r2SCAN+rVV10 predicts that monoclinic C12H16Cl3N8Ru (C2/c) has a 4d orbital population per Ru atom (occupied states) of 6.5, a centroid of the occupied Ru 4d PDOS (E_VBM = 0) of -2.29 eV, a 2p orbital population per C atom (occupied states) of 2.7, a centroid of the occupied C 2p PDOS (E_VBM = 0) of -6.09 eV, a 2p orbital population per N atom (occupied states) of 3.6 and a centroid of the occupied N 2p PDOS (E_VBM = 0) of -6.64 eV.
GW (G0W0 from r2SCAN) gives monoclinic AlWO4 (P21/m) a calculated band-gap energy of 3.13 eV.